Computed values

PET-OMAD-S (machine-learned potential) run on Zr3HfC4 (No. 8), using the HfZr3B4 cell parameters finished: lowest zone-center optical phonon frequency (negative if imaginary) = 44.42 1/cm
PET-OMAD-S (machine-learned potential) run on PbGe2Si2 (No. 160) finished: lowest zone-center optical phonon frequency (negative if imaginary) = 26.79 1/cm, average lattice thermal conductivity at room temperature = 11.13 W/m-K, κ_lat ⊥ c at room temperature = 13.83 W/m-K, κl,avg (300 K, no isotope scattering) = 11.86 W/m-K
DFT (r2SCAN) run on CoHf2 (No. 164) (remark: doubtful) finished: lowest zone-center optical phonon frequency (negative if imaginary) = -132.3 1/cm
DFT (r2SCAN) run on W4TaAl (No. 65) finished: lowest zone-center optical phonon frequency (negative if imaginary) = 116.5 1/cm
r2SCAN+D3(BJ) run on SiGe5P6 (Cm) finished: lowest zone-center optical phonon frequency (negative if imaginary) = 82.31 1/cm
PET-MAD-S 1.6 (machine-learned potential) run on BeMgCsI5 (No. 1) finished: lowest zone-center optical phonon frequency (negative if imaginary) = 28.09 1/cm
SevenNet-0 (machine-learned potential) run on Zr2CoGe (P21/m) finished: lowest zone-center optical phonon frequency (negative if imaginary) = 81.10 1/cm
hybrid DFT (HSE06) run on Nb5TaS6 (No. 162) finished: lowest zone-center optical phonon frequency (negative if imaginary) = 95.33 1/cm
rVV10 run on hexagonal Sb2Te (P-3m1), +1.6% uniaxial strain along [1-100], other dimensions held finished: lowest zone-center optical phonon frequency (negative if imaginary) = 23.18 1/cm
MACE-MPA-0 (machine-learned potential) run on MgHg5S2Te4 (P3m1) finished: lowest zone-center optical phonon frequency (negative if imaginary) = 15.01 1/cm
DFT (PBEsol) run on InAl3N3As (Pm), at 8 GPa finished: lowest zone-center optical phonon frequency (negative if imaginary) = 70.35 1/cm
DFT (r2SCAN) run on Cu2Ca2Ge2C (No. 12) finished: lowest zone-center optical phonon frequency (negative if imaginary) = 87.53 1/cm
PET-OMat-S+D3(BJ) (machine-learned potential) run on Sn2Zr2S7Se (P3m1) finished: lowest zone-center optical phonon frequency (negative if imaginary) = 20.83 1/cm
PET-OMAD-S (machine-learned potential) run on GaSc7N8 (No. 123) finished: lowest zone-center optical phonon frequency (negative if imaginary) = 30.77 1/cm
PET-OMat-S (machine-learned potential) run on monoclinic MoZnO4, (100) biaxial strain, ε = -4.5% finished: lowest zone-center optical phonon frequency (negative if imaginary) = 104.9 1/cm
DFT (PBEsol) run on InZr4C2S (No. 187) finished: lowest zone-center optical phonon frequency (negative if imaginary) = 75.32 1/cm, ρab (phonon-limited, 300 K) = 18.03 micro-ohm cm, e-ph resistivity at room temperature (I ∥ c) = 42.28 micro-ohm cm, λep = 0.215, electronic mean free path ℓ at room temperature = 12.73 nm
MACE-MPA-0 (machine-learned potential) run on Cu2MgBaSi2 (No. 164) finished: lowest zone-center optical phonon frequency (negative if imaginary) = 80.43 1/cm
DFT (LDA) run on half-Heusler CoZrAs finished: lowest zone-center optical phonon frequency (negative if imaginary) = 229.5 1/cm
r2SCAN+D3(BJ) run on MoTaS3Te (No. 156) finished: lowest zone-center optical phonon frequency (negative if imaginary) = 25.62 1/cm
rVV10 run on SnS (P63mc) finished: lowest zone-center optical phonon frequency (negative if imaginary) = 23.89 1/cm
DFT (r2SCAN) run on Sr2Li3NaS4 (No. 8), using the NaLi3Sr2Se4 cell parameters finished: lowest zone-center optical phonon frequency (negative if imaginary) = 66.10 1/cm, ⟨ε∞⟩ = 3.750, polarization-averaged long-wavelength refractive index = 1.937
hybrid DFT (HSE06) run on FeRu3Ga12 (Amm2), +3.6% biaxial strain in the (001) plane finished: lowest zone-center optical phonon frequency (negative if imaginary) = 63.78 1/cm
DFT (PBEsol) run on Al2BaTe4 (No. 97) finished: lowest zone-center optical phonon frequency (negative if imaginary) = 26.34 1/cm, average lattice thermal conductivity at room temperature = 1.495 W/m-K, κ_lat ⊥ c at room temperature = 0.950 W/m-K, lattice thermal conductivity parallel to c (300 K) = 2.585 W/m-K, κl,avg (300 K, no isotope scattering) = 1.508 W/m-K
SOGGA11 run on WSe3 (No. 221) (remark: doubtful) finished: lowest zone-center optical phonon frequency (negative if imaginary) = -36.31 1/cm